When Au2 In6 Pt1 (Immm, No. 71) is calculated with DFT (r2SCAN), the distance between the nearest platinum and indium atoms is 2.77 Å and the distance between the nearest gold and indium atoms is 2.83 Å.
When Ga1 Ge2 Sr1 (P-3m1, No. 164) is calculated with DFT (r2SCAN), the distance between the nearest gallium and germanium atoms is 2.52 Å, the d_NN(Ge–Ge) is 2.62 Å and the distance between the nearest strontium and germanium atoms is 3.17 Å.
We ran DFT (r2SCAN) on LaRh3Cu2 (P6/mmm) and found that its distance between the nearest rhodium and copper atoms is 2.54 Å and its distance between the nearest lanthanum and copper atoms is 3.07 Å.
We ran r2SCAN+rVV10 on Ba3 Cu4 Sr1 (P3m1, No. 156) and found that its d_NN(Cu–Cu) is 2.53 Å, its distance between the nearest strontium and copper atoms is 3.17 Å and its distance between the nearest barium and copper atoms is 3.27 Å.
When Sm1 Sn1 Zn1 (P63/mmc, No. 194) is calculated with DFT (r2SCAN), the distance between the nearest zinc and tin atoms is 2.69 Å, the distance between the nearest samarium and zinc atoms is 3.00 Å and the distance between the nearest samarium and tin atoms is 3.22 Å.
When Cu1 Eu1 Gd1 S3 (Cmcm, No. 63) is calculated with DFT (r2SCAN), the distance between the nearest copper and sulfur atoms is 2.32 Å, the distance between the nearest gadolinium and sulfur atoms is 2.76 Å and the distance between the nearest europium and sulfur atoms is 2.94 Å.
When Ag2 Hg1 Se3 Si1 Te1 (Cm, No. 8) is calculated with r2SCAN+rVV10, the distance between the nearest silicon and selenium atoms is 2.27 Å, the distance between the nearest silicon and tellurium atoms is 2.54 Å, the distance between the nearest silver and selenium atoms is 2.59 Å and the distance between the nearest mercury and selenium atoms is 2.73 Å.
When Ba4 O5 Sr1 (I4/m, No. 87) is calculated with DFT (r2SCAN), the distance between the nearest strontium and oxygen atoms is 2.61 Å and the distance between the nearest barium and oxygen atoms is 2.72 Å.
When Cs3PCl6 (P21/c) is calculated with r2SCAN+rVV10, the distance between the nearest phosphorus and chlorine atoms is 2.42 Å and the distance between the nearest cesium and chlorine atoms is 3.27 Å.
We ran DFT (r2SCAN) on C1 Ce6 Mg23 (Fm-3m, No. 225) and found that its distance between the nearest cerium and carbon atoms is 2.63 Å and its d_NN(Mg–Mg) is 2.96 Å.
We ran DFT (r2SCAN) on Ga3 Ni4 Pd1 Y2 (P-4m2, No. 115) and found that its distance between the nearest nickel and gallium atoms is 2.37 Å, its distance between the nearest nickel and palladium atoms is 2.51 Å and its distance between the nearest yttrium and nickel atoms is 2.90 Å.
When Ga3 Mo1 Ti5 (P63/mcm, No. 193) is calculated with DFT (r2SCAN), the distance between the nearest titanium and gallium atoms is 2.59 Å, the d_NN(Mo–Mo) is 2.69 Å and the d_NN(Ti–Ti) is 2.69 Å.
We ran DFT (r2SCAN) on Ce(CN2)Cl (P21/m) and found that its distance between the nearest carbon and nitrogen atoms is 1.21 Å, its distance between the nearest cerium and nitrogen atoms is 2.53 Å and its distance between the nearest cerium and chlorine atoms is 3.02 Å.
We ran DFT (r2SCAN) on ScRuIn3 (Pm-3m) and found that its distance between the nearest ruthenium and indium atoms is 2.81 Å, its distance between the nearest scandium and indium atoms is 3.00 Å and its d_NN(In–In) is 3.01 Å.
We ran DFT (r2SCAN) on Bi4 Pd3 Zr3 (I-43d, No. 220) and found that its distance between the nearest palladium and bismuth atoms is 2.73 Å and its distance between the nearest zirconium and palladium atoms is 2.95 Å.
When Sr2ScHfO6 (C2/m) is calculated with DFT (r2SCAN), the distance between the nearest hafnium and oxygen atoms is 2.07 Å, the distance between the nearest scandium and oxygen atoms is 2.08 Å and the distance between the nearest strontium and oxygen atoms is 2.53 Å.
We ran DFT (r2SCAN) on Rh4 Sb1 Si3 (Pm, No. 6) and found that its distance between the nearest rhodium and silicon atoms is 2.37 Å and its distance between the nearest rhodium and antimony atoms is 2.55 Å.
When Ca1 Cu3 Mn2 O12 Ru2 (C2/m, No. 12) is calculated with r2SCAN+U, the distance between the nearest copper and oxygen atoms is 1.93 Å, the distance between the nearest ruthenium and oxygen atoms is 1.94 Å, the distance between the nearest manganese and oxygen atoms is 1.95 Å and the distance between the nearest calcium and oxygen atoms is 2.55 Å.
We ran DFT (r2SCAN) on Ba1 F6 H2 Sr1 (C2/c, No. 15) and found that its distance between the nearest hydrogen and fluorine atoms is 1.05 Å, its distance between the nearest strontium and fluorine atoms is 2.48 Å and its distance between the nearest barium and fluorine atoms is 2.60 Å.
When Al2 La1 Pt2 (I4/mmm, No. 139) is calculated with DFT (r2SCAN), the distance between the nearest platinum and aluminum atoms is 2.53 Å and the distance between the nearest lanthanum and platinum atoms is 3.27 Å.
We ran DFT (r2SCAN) on Ca2 Cu5 Ga4 (Fmmm, No. 69) and found that its distance between the nearest copper and gallium atoms is 2.43 Å and its distance between the nearest calcium and gallium atoms is 3.05 Å.
We ran r2SCAN+rVV10 on Cm2PoS2 (P-3m1, No. 164) and found that its closest curium–sulfur separation is 2.75 Å and its closest curium–polonium separation is 3.39 Å.
When Ca2 Pd1 Si1 (Amm2, No. 38) is calculated with DFT (r2SCAN), the distance between the nearest palladium and silicon atoms is 2.38 Å, the distance between the nearest calcium and silicon atoms is 2.99 Å and the distance between the nearest calcium and palladium atoms is 3.01 Å.
We ran DFT (r2SCAN) on C4 Nb1 Sc1 Ta2 (P2/m, No. 10) and found that its distance between the nearest tantalum and carbon atoms is 2.21 Å, its distance between the nearest niobium and carbon atoms is 2.26 Å and its distance between the nearest scandium and carbon atoms is 2.27 Å.
We ran DFT (r2SCAN) on PtCu3 (I4/mmm) and found that its d_NN(Cu–Cu) is 2.59 Å and its distance between the nearest platinum and copper atoms is 2.59 Å.
When O6 Pb3 Pu1 (R-3, No. 148) is calculated with r2SCAN+U, the distance between the nearest plutonium and oxygen atoms is 2.02 Å and the distance between the nearest lead and oxygen atoms is 2.28 Å.
When CsCl-type CaTe is calculated with r2SCAN+rVV10, the distance between the nearest calcium and tellurium atoms is 3.37 Å.
We ran r2SCAN+rVV10 on C9H17NO2 (P-1) and found that its distance between the nearest hydrogen and nitrogen atoms is 1.03 Å, its distance between the nearest carbon and hydrogen atoms is 1.09 Å and its distance between the nearest carbon and oxygen atoms is 1.26 Å.
We ran DFT (r2SCAN) on C2 Nb1 Ta1 (P4/mmm, No. 123) and found that its distance between the nearest niobium and carbon atoms is 2.23 Å and its distance between the nearest tantalum and carbon atoms is 2.23 Å.
We ran r2SCAN+rVV10 on Li2CaNpTe4 (P2/m) and found that its distance between the nearest lithium and tellurium atoms is 2.98 Å, its distance between the nearest neptunium and tellurium atoms is 3.02 Å and its distance between the nearest calcium and tellurium atoms is 3.13 Å.
When WCo2Rh (Amm2) is calculated with DFT (r2SCAN), the distance between the nearest tungsten and cobalt atoms is 2.53 Å and the distance between the nearest cobalt and rhodium atoms is 2.57 Å.
We ran r2SCAN+rVV10 on Ag2 Cl6 Pb1 (C2/c, No. 15) and found that its distance between the nearest silver and chlorine atoms is 2.38 Å and its distance between the nearest lead and chlorine atoms is 2.75 Å.